Crystal  Symmetry  Case  Method  Result
Sc2Zn  I4/mmm  -  r²SCAN  atomic volume 20.9 Å^3/atom
TiTe3  P21/m  -  HSE  calculated E_g (with SOC) 0.00 eV
Sc14HfIn  P4/mmm  -  r²SCAN  In 5p PDOS per atom integrated over occupied states 3.0; occupied In 5p band center relative to the Fermi level -1.94 eV
NdAgSn  P63mc, hexagonal  -  r²SCAN  σ_abs/V for a small spherical nanoparticle in water at λ = 400–700 nm 14 μm²/μm³; σ_abs/V for a small spherical nanoparticle in water at λ = 700–1350 nm 2.8 μm²/μm³
Zr5Au3  P4/mmm  -  r²SCAN  elastic tensor component C11 180 GPa; elastic tensor component C12 85.8 GPa; elastic tensor component C13 119 GPa; elastic tensor component C33 151 GPa; elastic tensor component C44 59.9 GPa; elastic tensor component C66 37.9 GPa
Hf4ZnGa10Al  P4mm, tetragonal  -  r²SCAN  density of states at the Fermi level 0.21 per eV per atom
trirutile zinc antimonate  -  -  Boltzmann equation in r2SCAN  fraction of the phonon thermal conductivity carried by interband tunneling at 300 K (r2SCAN BTE) 1.86 %; highest-to-lowest directional ratio of lattice thermal conductivity κ_l at 300 K obtained by solving the BTE with r2SCAN force constants 1.05; lowest directional κ_L at 300 K (r2SCAN, phonon BTE) 19.05 W/(m K); mean fractional phonon linewidth at T = 300 K from r²SCAN Boltzmann transport calculations 1.05 %; r2SCAN BTE lattice thermal conductivity at 300 K, averaged over x, y and z 19.38 W/(m K)
Cd0.629Hg0.371Te  F-43m, cubic  random mixed crystal  r2SCAN+rVV10  mixing enthalpy 3.6 meV/atom; Ω (regular solution model) 0.031 eV per shared site; ρ 6.54 g/cm³; (V − V_Vegard)/V_Vegard -0.1 %
CaTiO3(010) [Pnma]/K2HgO2(001) [I4/mmm] interface  -  -  r2SCAN+rVV10  separation work 1.60 J/m²; shortest nearest-neighbour distance across the interface 2.17 Å; interfacial dipole 4.29 eV
magnesium bichromate  P21, monoclinic  -  r2SCAN shifted to the HSE06 gap  direct optical absorption onset E_onset at 1 μm⁻¹ 3.79 eV; calculated excess of the optical onset over the energy gap 0.11 eV; direct optical absorption onset E_onset at 10 μm⁻¹ 3.89 eV; direct optical absorption coefficient α at λ = 589 nm 0.00 per μm; ideal solar cell efficiency for a 0.5 μm thick absorber with direct absorption only 0.3 %
In4SnO8  C2/m, monoclinic  -  DFT-LDA  calculated energy gap 0.95 eV
MgPt6Sb  Fm-3m  -  r²SCAN  EFG tensor eigenvalue V_zz for Mg 0.00 ×10²¹ V/m²; EFG tensor eigenvalue V_zz for Sb 0.00 ×10²¹ V/m²
TiNb2Mn  I4/mmm, tetragonal  -  r²SCAN  atomic volume 15.7 Å^3/atom
Ni8In2P  P4/mmm, tetragonal  -  r²SCAN  bulk modulus 182 GPa
CaIrSn2  Cmcm, orthorhombic  -  r²SCAN  lightness (L*) 74; CIELAB red-green coordinate a* -2; b* (CIELAB color) 1; C*_ab 2
(110) Mn8Ge surface  I4/mmm, tetragonal  -  r²SCAN  surface energy γ 1.63 J/m²